Mg3SiO [Pm-3m] was studied in WC, where its unit cell volume equals 74.46 Å³ and its number of atoms in the cell equals 5.

Within PET-OMat-S (machine-learned potential), the Mg-Lu-Pt compound Mg₂Lu₂Pt₃ [No. 166] is found to have a unit cell volume (hexagonal axes) of 425.4 Å³ and a number of formula units Z of 3.